Task: estimate the HSE06+SOC result for mobile holes (h⁺) in Al3AsTe3 (space group #8).
Answer: largest ratio of power factor to scattering time at 300 K 12 ×10¹⁰ W/(m K² s), largest ratio of power factor to scattering time at 600 K 23 ×10¹⁰ W/(m K² s) and largest ratio of power factor to scattering time at 900 K 31 ×10¹⁰ W/(m K² s)

Task: estimate the HSE06 result for Ra2Sr2Sb2O (space group #139).
Answer: calculated direct gap Eg^dir 1.10 eV, calculated band gap with SOC 0.81 eV and calculated smallest same-k valence-to-conduction gap with SOC 0.81 eV

Q: What does G₀W₀@r²SCAN (with r²SCAN's spin-orbit coupling added) give for AlTe (space group R-3m)?
A: The calculated direct bandgap Eg,dir (G0W0 with SOC) is 2.78 eV and the smallest vertical gap minus band gap by single-shot GW including spin-orbit effects is 1.13 eV.

Q: What does r2SCAN give for Ta3Nb8 (space group C2/m)?
A: The C11 is 220 GPa, the C12 is 158 GPa, the C13 is 168 GPa, the C22 is 228 GPa, the C23 is 161 GPa and the C33 is 218 GPa.

Q: What does PET-MAD-S 1.6+D3(BJ) (machine-learned potential) give for Al4Te2SeS (space group #160)?
A: The atomic volume is 27 A^3/atom.

Q: What does r2SCAN give for Ca2Ir2Sn3 (space group #12) (remark: metallic, and in good metals electrons carry most of the heat)?
A: The B/G ratio is 2.04, the longitudinal wave speed cL is 4.12 km s⁻¹, the S-wave velocity VS is 2.24 km s⁻¹, the Debye-averaged speed of sound is 2.50 km s⁻¹, the θ_Debye is 264 K and the theoretical minimum κL is 0.60 W/mK.

Q: What does r2SCAN give for LiGdRhSb (space group #216)?
A: The valence-band separation Ev1 − Ev2 within the VBM spin channel is 0.00 eV.

Q: What does HSEsol give for NbRh3 (space group #221)?
A: The density of states N(E) averaged over approximately EF ± 0.4 eV is 0.380 states/eV per atom.

Task: estimate the r2SCAN result for MnPt7 (space group Fm-3m).
Answer: shear modulus G 72 GPa and Young's modulus 197 GPa

Q: What does r2SCAN give for Sc4PSe3 (space group #139)?
A: The average Bader charge of Sc is 1.62 e, the average Bader charge of P is -1.98 e and the average Bader charge of Se is -1.50 e.

Q: What does optB86b-vdW give for TeSe2 (space group #5) (remark: doubtful: it relaxed to a cell whose proportions differ from the given one's by over 8%)?
A: The min. optical phonon freq. at Γ (imag. as negative) is 94.49 cm-1.

Q: What does r²SCAN+U+rVV10 give for K2Co(CO3)2·4H2O (space group #14)?
A: The average on-site force constant of K is 46 N/m, the average on-site force constant of Co is 196 N/m, the average on-site force constant of H is 230 N/m, the average on-site force constant of C is 888 N/m and the average on-site force constant of O is 437 N/m.

Q: What does r2SCAN give for cubic scandia (space group #206)?
A: The frequency of the strongest IR mode is 404 cm-1, the infrared intensity IIR of the strongest IR-active phonon is 1847 km/mol, the total infrared intensity is 5359 km/mol and the highest polar longitudinal optical phonon frequency is 719 cm-1.

Task: estimate the r²SCAN+rVV10 result for PbAc2S4 (space group I-42d).
Answer: electron DOS mass mde 0.76 m0, effective density of states in the conduction band at 300 K 1.7e+19 cm⁻³, gap to the next-higher conduction band 0.70 eV, effective hole mass 1.5 m0, m*_DOS,h 4.8 m0 and valence band effective density of states Nv at 300 K 2.6e+20 cm⁻³

Task: estimate the r²SCAN+U result for MnGa2TeO8 (space group #65) (at 600 K).
Answer: cubic force at classical thermal amplitudes (% of harmonic) 17, Γ_4ph as a percentage of Γ_total for heat-carrying phonons 14 and percent of lattice heat conduction due to interband phonon tunneling 5

Task: estimate the r²SCAN+rVV10 result for Mg2P2Se6 (space group #12).
Answer: energy above the convex hull 0.0 meV per atom, cohesion energy 3.42 eV atom⁻¹ and density ρ 4.03 g/cm3

Task: estimate the r²SCAN and PBEsol+U result for tetragonal lanthanum iron arsenide oxide.
Answer: highest polar longitudinal optical phonon frequency 527 cm-1

Q: What does MACE-MPA-0 (machine-learned potential) give for Ca9Ag18Cd2Ga16 (space group #8) (middle pair)?
A: The pair interaction energy (negative = attractive) is 0.034 eV.

Task: estimate the r2SCAN result for the (100) surface of Ba16Pt8O23Se (space group Amm2).
Answer: surface energy γ 0.5 J m-2

Q: What does r²SCAN+rVV10 give for Ga4SnTe7 (space group #7)?
A: The Ga 4s electron count per atom (filled states) is 1.2, the Ga 4s-band center vs. VBM (occupied states) is -6.89 eV, the Ga 4p electron count per atom (filled states) is 1.9, the Sn 5s electron count per atom (filled states) is 1.9, the Sn 5s-band center vs. VBM (occupied states) is -5.70 eV and the Sn 5p electron count per atom (filled states) is 1.9.

Task: estimate the r²SCAN+SOC result for conduction electrons in YAlGeO5 (space group #55).
Answer: thermoelectric power (TEP) at 300 K with doping of 1e+18 per cubic centimetre -404 uV/K, thermoelectric power (TEP) at 300 K with doping of 1e+19 per cubic centimetre -214 uV/K and thermoelectric power (TEP) at 300 K with doping of 1e+20 per cubic centimetre -70 uV/K

Q: What does r2SCAN give for Ca6GaN5 (space group P63/mcm)?
A: The energy above the convex hull is 0.0 meV per atom, the cohesion energy is 4.25 eV atom⁻¹ and the density ρ is 3.04 g/cm3.

Task: estimate the r²SCAN with HSE06 band edges result for the V(Zn) defect in stannite-type CuZn2InSe4 (in the growth that favours it most) (remark: further charges may be stable).
Answer: formation energy for EF in the middle of the band gap 0.91 eV

Task: estimate the HSE06 result for V(Al)–C(N) in aluminum nitride (AlN) (remark: C_N–v_Al(+2) can rearrange into a lower defect; C_N–v_Al(+2) may not be converged; C_N–v_Al can rearrange into a lower defect).
Answer: charge-state transition level (2-/2+) referenced to the VBM 2.64 eV and charge-state transition level (2-/2+) under the CBM 2.96 eV